First-principles data

We ran PBEsol on MnNi5Al2 (I4/mmm) and found that its unit cell volume is 180.6 Å³ and its number of atoms in the cell is 16.
When CeS (Fm-3m) is calculated with RPBE, the volume of the unit cell is 190.9 Å³, the number of atoms in the cell is 8 and the volume per atom is 23.86 Å³.